{"compound": "triclinic cesium mercury manganese chloride CsHg2MnCl8", "space_group": "P-1, triclinic", "method": "r²SCAN+U+rVV10", "zz component of the Cs electric-field-gradient tensor in its principal axis system [×10²¹ V/m²]": -9.47, "EFG asymmetry parameter η at the Cs site": 0.52, "Cs quadrupolar coupling constant C_Q (absolute value) [MHz]": 0.785, "Cs NQR frequency ν_NQR (highest line) [MHz]": 0.164}
{"compound": "orthorhombic intermetallic Sc2Zr3Zn3", "space_group": "Immm, orthorhombic", "method": "DFT (r2SCAN)", "zz component of the Sc electric-field-gradient tensor in its principal axis system [×10²¹ V/m²]": 3.30, "EFG asymmetry parameter η at the Sc site": 0.39, "Sc quadrupolar coupling constant C_Q (absolute value) [MHz]": 17.6, "Sc NQR frequency ν_NQR (highest line) [MHz]": 3.70}
{"compound": "tetragonal lithium lead osmium oxide LiPb2OsO6", "space_group": "I4/m, tetragonal", "method": "DFT (r2SCAN)", "zz component of the Li electric-field-gradient tensor in its principal axis system [×10²¹ V/m²]": 0.07, "EFG asymmetry parameter η at the Li site": 0.00, "Li quadrupolar coupling constant C_Q (absolute value) [MHz]": 0.063, "Li NQR frequency ν_NQR (highest line) [MHz]": 0.032, "zz component of the Pb electric-field-gradient tensor in its principal axis system [×10²¹ V/m²]": -10.0, "EFG asymmetry parameter η at the Pb site": 0.00}
{"compound": "tetragonal intermetallic MnAgZn", "space_group": "P4/nmm, tetragonal", "method": "DFT (r2SCAN)", "zz component of the Mn electric-field-gradient tensor in its principal axis system [×10²¹ V/m²]": -0.56, "EFG asymmetry parameter η at the Mn site": 0.00, "Mn quadrupolar coupling constant C_Q (absolute value) [MHz]": 4.45, "Mn NQR frequency ν_NQR (highest line) [MHz]": 1.33, "zz component of the Ag electric-field-gradient tensor in its principal axis system [×10²¹ V/m²]": 0.41, "EFG asymmetry parameter η at the Ag site": 0.00}